First-principles data

CuBSeS (space group Cc) | r2SCAN+SOC | undoped Seebeck coefficient (best conducting, 900 K) 95 μV/K | undoped Seebeck coefficient (second, 900 K) -470 μV/K | undoped Seebeck coefficient (third, 900 K) -653 μV/K
AgGaTeSe (space group Cc) | HSE06+SOC | undoped Seebeck coefficient (600 K) -655 μV/K | undoped Seebeck coefficient (900 K) -459 μV/K
Cu2Nb8O21 (space group C2/m) | r2SCAN+SOC (remark: The undoped crystal's own electrons and holes change the coefficient by 10 μV/K or more up to 10¹⁸ per cm³ at 600 K and up to 10¹⁹ at 900 K, and the second set's often at heavier doping and lower temperature too. Those values, of which some even have their sign reversed, hang on the gap, and on giving electrons and holes the same relaxation time. r2SCAN usually makes a gap too narrow. HSE06 gives these bands a gap of 2.09 eV; The holes are so heavy that they may hop rather than move in bands, which the calculation assumes) | undoped Seebeck coefficient (600 K) -547 μV/K | undoped Seebeck coefficient (900 K) -351 μV/K
AsSe2 (space group C2/m) | HSE06+SOC | undoped Seebeck coefficient (best conducting, 600 K) 80 μV/K | undoped Seebeck coefficient (best conducting, 900 K) 52 μV/K | undoped Seebeck coefficient (second, 600 K) 151 μV/K | undoped Seebeck coefficient (second, 900 K) 128 μV/K | undoped Seebeck coefficient (third, 600 K) -971 μV/K | undoped Seebeck coefficient (third, 900 K) -652 μV/K
zirconium pentatelluride (space group Cmcm) | r2SCAN+SOC (remark: The undoped crystal's own electrons and holes change the coefficient by 10 μV/K or more up to 10¹⁹ per cm³ at 300 K, up to 10²⁰ at 600 K and up to 10²⁰ at 900 K, and the second set's often at heavier doping and lower temperature too. Those values, of which some even have their sign reversed, hang on the gap, and on giving electrons and holes the same relaxation time. r2SCAN usually makes a gap too narrow. HSE06 gives these bands a gap of 0.07 eV) | undoped Seebeck coefficient (c, 600 K) -100 μV/K | undoped Seebeck coefficient (c, 900 K) -83 μV/K
ordered Mg0.5Cd0.5SiAs2 (space group I-4) | r2SCAN+SOC | undoped Seebeck coefficient (900 K) -365 μV/K
cubic mercuric fluoride | r2SCAN+SOC (remark: The undoped crystal's own electrons and holes change the coefficient by 10 μV/K or more up to 10¹⁸ per cm³ at 900 K, and the second set's often at heavier doping and lower temperature too. Those values hang on the gap, and on giving electrons and holes the same relaxation time. r2SCAN usually makes a gap too narrow. HSE06 gives these bands a gap of 2.48 eV) | undoped Seebeck coefficient (600 K) -763 μV/K | undoped Seebeck coefficient (900 K) -533 μV/K
bismuth oxysulfide (space group Pnnm) | r2SCAN+SOC (remark: The undoped crystal's own electrons and holes change the coefficient by 10 μV/K or more up to 10¹⁸ per cm³ at 900 K, and the second set's often at heavier doping and lower temperature too. Those values hang on the gap, and on giving electrons and holes the same relaxation time. r2SCAN usually makes a gap too narrow. HSE06 gives these bands a gap of 1.25 eV) | undoped Seebeck coefficient (a, 600 K) -534 μV/K | undoped Seebeck coefficient (a, 900 K) -324 μV/K | undoped Seebeck coefficient (b, 600 K) -776 μV/K | undoped Seebeck coefficient (b, 900 K) -513 μV/K | undoped Seebeck coefficient (c, 600 K) -315 μV/K | undoped Seebeck coefficient (c, 900 K) -240 μV/K
BaZn2Sb2 (space group Pnma) | HSE06+SOC | undoped Seebeck coefficient (a, 300 K) 146 μV/K | undoped Seebeck coefficient (a, 600 K) 121 μV/K | undoped Seebeck coefficient (a, 900 K) 114 μV/K | undoped Seebeck coefficient (b, 300 K) -169 μV/K | undoped Seebeck coefficient (b, 600 K) -164 μV/K | undoped Seebeck coefficient (b, 900 K) -162 μV/K
ScSbSe3 (space group R3m) | r2SCAN+SOC (remark: The undoped crystal's own electrons and holes change the coefficient by 10 μV/K or more up to 10¹⁸ per cm³ at 900 K, and the second set's often at heavier doping and lower temperature too. Those values hang on the gap, and on giving electrons and holes the same relaxation time. r2SCAN usually makes a gap too narrow. HSE06 gives these bands a gap of 0.98 eV) | undoped Seebeck coefficient (c, 600 K) 557 μV/K | undoped Seebeck coefficient (c, 900 K) 399 μV/K
Y3WB7 (space group Cmcm) | r2SCAN+SOC (remark: The undoped crystal's own electrons and holes change the coefficient by 10 μV/K or more up to 10²¹ per cm³ at 300 K, up to 10²¹ at 600 K and up to 10²¹ at 900 K, and the second set's often at heavier doping and lower temperature too. Those values, of which some even have their sign reversed, hang on the overlap, and on giving electrons and holes the same relaxation time. r2SCAN can close a real gap. HSE06 gives these bands no gap) | undoped Seebeck coefficient (c, 300 K) -23 μV/K | undoped Seebeck coefficient (c, 600 K) -5 μV/K | undoped Seebeck coefficient (c, 900 K) 0 μV/K
GeSb2Se4 (space group R-3m) | r2SCAN+SOC (remark: The undoped crystal's own electrons and holes change the coefficient by 10 μV/K or more up to 10¹⁹ per cm³ at 600 K and up to 10¹⁹ at 900 K, and the second set's often at heavier doping and lower temperature too. Those values hang on the gap, and on giving electrons and holes the same relaxation time. r2SCAN usually makes a gap too narrow. HSE06 gives these bands a gap of 0.30 eV) | undoped Seebeck coefficient (a, 300 K) -53 μV/K | undoped Seebeck coefficient (a, 600 K) -10 μV/K | undoped Seebeck coefficient (a, 900 K) -4 μV/K | undoped Seebeck coefficient (c, 300 K) 119 μV/K | undoped Seebeck coefficient (c, 600 K) 217 μV/K | undoped Seebeck coefficient (c, 900 K) 222 μV/K
ordered RuSe0.5S1.5 (space group P21) | r2SCAN+SOC (remark: The undoped crystal's own electrons and holes change the coefficient by 10 μV/K or more up to 10¹⁸ per cm³ at 600 K and up to 10²⁰ at 900 K, and the second set's often at heavier doping and lower temperature too. Those values, of which some even have their sign reversed, hang on the gap, and on giving electrons and holes the same relaxation time. r2SCAN usually makes a gap too narrow. HSE06 gives these bands a gap of 1.45 eV) | undoped Seebeck coefficient (600 K) -436 μV/K | undoped Seebeck coefficient (900 K) -296 μV/K
dicalcium stannide (space group Pnma) | r2SCAN+SOC (remark: The undoped crystal's own electrons and holes change the coefficient by 10 μV/K or more up to 10¹⁹ per cm³ at 600 K and up to 10²⁰ at 900 K, and the second set's often at heavier doping and lower temperature too. Those values, of which some even have their sign reversed, hang on the gap, and on giving electrons and holes the same relaxation time. r2SCAN usually makes a gap too narrow. HSE06 gives these bands a gap of 0.37 eV) | undoped Seebeck coefficient (a, 300 K) 423 μV/K | undoped Seebeck coefficient (a, 600 K) 226 μV/K | undoped Seebeck coefficient (a, 900 K) 144 μV/K | undoped Seebeck coefficient (b, 300 K) -557 μV/K | undoped Seebeck coefficient (b, 600 K) -357 μV/K | undoped Seebeck coefficient (b, 900 K) -284 μV/K
Ag3Sc3TiS8 (space group R-3m) | r2SCAN+SOC (remark: The undoped crystal's own electrons and holes change the coefficient by 10 μV/K or more up to 10¹⁹ per cm³ at 900 K, and the second set's often at heavier doping and lower temperature too. Those values hang on the gap, and on giving electrons and holes the same relaxation time. r2SCAN usually makes a gap too narrow. HSE06 gives these bands a gap of 1.61 eV) | undoped Seebeck coefficient (600 K) 490 μV/K | undoped Seebeck coefficient (900 K) 376 μV/K
rhombohedral lanthanum tungsten nitride | HSE06+SOC | undoped Seebeck coefficient (a, 900 K) -165 μV/K | undoped Seebeck coefficient (c, 900 K) -269 μV/K